Y2Pt6Ge [C2/m, #12] was studied in DFT (r2SCAN), where its perceptual lightness L* equals 79, its CIE 1976 a* coordinate equals 1, its color parameter b* equals 1 and its colour coordinate C* (CIELAB) equals 2.
Within DFT (r2SCAN), SrCa4Zn5 [P4/mmm] is found to have a perceptual lightness L* of 80, a CIE 1976 a* coordinate of -6, a color parameter b* of -1 and a colour coordinate C* (CIELAB) of 6.
Sc2ZrRh5Si2 [P4/mbm, #127] was studied in DFT (r2SCAN), where its perceptual lightness L* equals 74, its CIE 1976 a* coordinate equals 3, its color parameter b* equals -1 and its colour coordinate C* (CIELAB) equals 3.
Within DFT (r2SCAN), Sc6PdGe2 [P-62m, #189] is found to have a perceptual lightness L* of 71, a CIE 1976 a* coordinate of -2, a color parameter b* of -2 and a colour coordinate C* (CIELAB) of 3.
Within DFT (r2SCAN), LaMg2In2 [P4/nmm, #129] is found to have a perceptual lightness L* of 80, a CIE 1976 a* coordinate of -1, a color parameter b* of 1 and a colour coordinate C* (CIELAB) of 1.
Within DFT (r2SCAN), Mn4Co3Ni [P4/mmm, #123] is found to have a perceptual lightness L* of 74, a CIE 1976 a* coordinate of 1, a color parameter b* of -5 and a colour coordinate C* (CIELAB) of 5.
Sc3Pt2Si4 [C2/m, #12] was studied in DFT (r2SCAN), where its perceptual lightness L* equals 77, its CIE 1976 a* coordinate equals 1, its color parameter b* equals 5 and its colour coordinate C* (CIELAB) equals 5.
Within DFT (r2SCAN), SrCaMg2Sn2 [P3m1, #156] is found to have a perceptual lightness L* of 81, a CIE 1976 a* coordinate of 0.00, a color parameter b* of 3 and a colour coordinate C* (CIELAB) of 3.